DFT results

| Formula | Space group | Method | Result |
|---|---|---|---|
| BiSeAt | P3m1 | r2SCAN shifted to the HSE06 gap + spin-orbit coupling | refractive index at 589 nm (E ⊥ c) 3.78; refractive index n<sub>c</sub> at 589 nm 4.10 |
| Cs<sub>2</sub>Sr<sub>2</sub>SbP | P4mm | r2SCAN+rVV10 shifted to the HSE06 gap | refractive index at 589 nm (E ⊥ c) 2.90; refractive index n<sub>c</sub> at 589 nm 2.93 |
| Na<sub>3</sub>Ac<sub>2</sub>PuSe<sub>6</sub> | C2/m | r2SCAN+rVV10 shifted to the HSE06 gap | refractive index at 589 nm nearly normal to the ab plane 2.15; refractive index n along [010] at λ = 589 nm 2.28; real part of the refractive index at 589 nm with the electric field 3° off the a axis 2.29 |
| KIn<sub>2</sub>GaBr<sub>4</sub> | P2/m | r2SCAN+rVV10 shifted to the HSE06 gap | refractive index at 589 nm at 31° to the c axis 2.42; real part of the refractive index at 589 nm with the electric field 50° off the a axis 2.45; refractive index n along [010] at λ = 589 nm 2.48 |
| chalcopyrite BeSnAs2 | I-42d | r2SCAN shifted to the HSE06 gap | refractive index at 589 nm (E ⊥ c) 4.05; refractive index n<sub>c</sub> at 589 nm 3.84 |
| Cs<sub>3</sub>K<sub>2</sub>NpO<sub>6</sub> | C2/m | r2SCAN shifted to the HSE06 gap + spin-orbit coupling | real part of the refractive index for E ∥ a at 589 nm 1.87; refractive index n along [010] at λ = 589 nm 1.88; refractive index at 589 nm normal to the ab plane 1.91 |
| Ba<sub>2</sub>ZnBiAs | P2<sub>1</sub>/m | r2SCAN+rVV10 shifted to the HSE06 gap | refractive index n along [010] at λ = 589 nm 3.64; real part of the refractive index at 589 nm with the electric field 30° off the a axis 3.35; refractive index at 589 nm at 13° to the c axis 3.72 |
| C<sub>15</sub>H<sub>14</sub>FNO<sub>2</sub> | C2 | r2SCAN+rVV10 shifted to the HSE06 gap | real part of the refractive index at 589 nm with the electric field 20° off the a axis 1.72; refractive index n along [010] at λ = 589 nm 1.82; refractive index at 589 nm at 46° to the c axis 1.96 |
| Ca(H2PO2)2 | C2/c | r2SCAN+rVV10 shifted to the HSE06 gap | refractive index at 589 nm at 25° to the c axis 1.58; real part of the refractive index at 589 nm with the electric field 38° off the a axis 1.62; refractive index n along [010] at λ = 589 nm 1.64 |
| Fr<sub>2</sub>WF<sub>7</sub> | C2/c | r2SCAN+U shifted to the HSE06 gap | real part of the refractive index at 589 nm with the electric field 17° off the a axis 1.62; refractive index n along [010] at λ = 589 nm 1.64; refractive index at 589 nm at 30° to the c axis 1.65 |
| K<sub>3</sub>NaNp<sub>2</sub>S<sub>6</sub> | C2/m | r2SCAN+rVV10 shifted to the HSE06 gap | refractive index at 589 nm normal to the ab plane 2.12; refractive index n along [010] at λ = 589 nm 2.31; real part of the refractive index for E ∥ a at 589 nm 2.38 |
| CsLi<sub>2</sub>HoI<sub>6</sub> | R-3 | r2SCAN+rVV10 shifted to the HSE06 gap | refractive index at 589 nm (E ⊥ c) 1.91; refractive index n<sub>c</sub> at 589 nm 1.89 |
| K<sub>2</sub>HgSnPo<sub>4</sub> | I-42m | r2SCAN+rVV10 shifted to the HSE06 gap | refractive index at 589 nm (E ⊥ c) 3.40; refractive index n<sub>c</sub> at 589 nm 5.17 |
| Cs<sub>2</sub>PbICl<sub>3</sub> | I4mm | r2SCAN shifted to the HSE06 gap + spin-orbit coupling | refractive index at 589 nm (E ⊥ c) 2.02; refractive index n<sub>c</sub> at 589 nm 1.99 |
| NiAl<sub>2</sub>GeO<sub>6</sub> | R3 | r2SCAN+U shifted to the HSE06 gap | refractive index at 589 nm (E ⊥ c) 1.88; refractive index n<sub>c</sub> at 589 nm 1.86 |
| RaAgF<sub>4</sub> | I4/mcm | r2SCAN shifted to the HSE06 gap | refractive index at 589 nm (E ⊥ c) 1.60; refractive index n<sub>c</sub> at 589 nm 1.68 |